DFT results

HfBi (P4/nmm) by phonons alone in r2SCAN, at 300 K => electron mean free path λ at room temperature (r2SCAN) 6.1 nm
Al2 Br1 La2 (#194) by phonons alone in r2SCAN, at 300 K => electron mean free path λ at room temperature (r2SCAN) 9.5 nm